| crystal | symmetry | expt. | theory | result |
|---|---|---|---|---|
| Pu(HSO₄)₂(SO₄) | P1̄ | - | r2SCAN+U | E above hull 0.0 meV atom⁻¹; density 4.13 g cm⁻³ |
| Rb₃HClF | P2₁/m | - | r2SCAN+rVV10 | E above hull 28 meV atom⁻¹; E_coh 2.97 eV per atom; density 3.08 g cm⁻³ |
| Cs2MnS2 | Ibam | - | r2SCAN+rVV10 | E above hull 0.0 meV atom⁻¹; E_coh 3.60 eV per atom; density 4.01 g cm⁻³ |
| Sr2AlSbSe5 | Cmc21 | - | r2SCAN+rVV10 | E above hull 12 meV atom⁻¹; E_coh 4.10 eV per atom; density 4.94 g cm⁻³; energy of formation including the spin-orbit interaction -1.436 eV per atom |
| AlCrIrO₆ (aluminum chromium iridium oxide) | P4₂nm | - | r2SCAN+U | E above hull 15 meV atom⁻¹; density 6.96 g cm⁻³; energy of formation including the spin-orbit interaction -2.009 eV per atom |
| HgRuF₆ (mercury ruthenium fluoride) | P1̄ | - | DFT-r2SCAN | E above hull 0.0 meV atom⁻¹; E_coh 3.35 eV per atom; density 6.02 g cm⁻³; energy of formation including the spin-orbit interaction -1.837 eV per atom |
| Cs₂CuPu₃O₁₂ (cesium copper plutonium oxide) | P1̄ | - | r2SCAN+U | E above hull 71 meV atom⁻¹; density 6.67 g cm⁻³ |
| LaMgON | Pmc2₁ | - | DFT-r2SCAN | E above hull 147 meV atom⁻¹; E_coh 5.42 eV per atom; density 4.89 g cm⁻³ |
| TlBa₂NpO₆ (thallium barium neptunium oxide) | C2/m | - | DFT-r2SCAN | E above hull 84 meV atom⁻¹; E_coh 5.43 eV per atom; density 7.34 g cm⁻³; energy of formation including the spin-orbit interaction -2.694 eV per atom |
| RbSb(SO4)2 | R32 | - | DFT-r2SCAN | E above hull 54 meV atom⁻¹; E_coh 4.22 eV per atom; density 3.59 g cm⁻³; energy of formation including the spin-orbit interaction -1.555 eV per atom |
| CuF2 | Cmmm | CuF2 (P21/c): cohesive energy 3.55 eV per atom (heats of formation), density 4.85 g/cm³ | DFT-r2SCAN | E above hull 93 meV atom⁻¹; E_coh 3.62 eV per atom; density 4.71 g cm⁻³ |
| NaAlP₂S₆ | Fdd2 | - | DFT-r2SCAN | E above hull 0.0 meV atom⁻¹; E_coh 3.69 eV per atom; density 2.14 g cm⁻³ |